Mg<sub>3</sub>Sc<sub>4</sub>Zr (P4/mmm)
functional: DFT-r2SCAN
cell volume V (8 atoms): 188.8 Å³

C10H10Cl6CoN2 (P-1)
functional: r2SCAN+rVV10
unit-cell volume: 774.3 Å³
number of atoms in the cell: 58

Y<sub>2</sub>NiPbP (P6<sub>3</sub>/mmc)
functional: DFT-r2SCAN
cell volume: 221.4 Å³
number of atoms in the cell: 10

YNiGe<sub>2</sub> (Amm2)
functional: PET-OMat-S (machine-learned potential)
cell volume V: 163.5 Å³
number of atoms in the cell: 8

YPO<sub>2</sub>F<sub>2</sub> (P-4m2)
functional: DFT-PBEsol
cell volume: 73.18 Å³
number of formula units Z: 1

GaAl3N3P (Amm2)
functional: PET-OMat-S (machine-learned potential)
cell volume V (Z = 2): 208.2 Å³

K<sub>2</sub>ZrF<sub>6</sub> (potassium hexafluorozirconate) (Cmcm)
functional: DFT-r2SCAN
cell volume V: 517.3 Å³
number of formula units Z: 4

C<sub>15</sub>H<sub>13</sub>ClN<sub>4</sub>O<sub>4</sub> (P-1)
functional: r2SCAN+rVV10
unit cell volume: 737.8 Å³
number of atoms in the cell: 74

Sr<sub>2</sub>YAlO<sub>5</sub> (P4/mmm)
functional: DFT-r2SCAN
volume of the unit cell: 236.9 Å³
number of formula units Z: 2

Ti<sub>3</sub>VC<sub>2</sub> (Imma)
functional: DFT-r2SCAN
conventional cell volume (Z = 4): 301.7 Å³

TaSbO5 (P2/m)
functional: PET-MAD-S 1.6 (machine-learned potential)
cell volume (14 atoms): 171.4 Å³

Hf<sub>3</sub>S<sub>5</sub>Te (P3m1)
functional: r2SCAN+D3(BJ)
unit-cell volume (Z = 1): 211.2 Å³
volume per atom: 23.47 Å³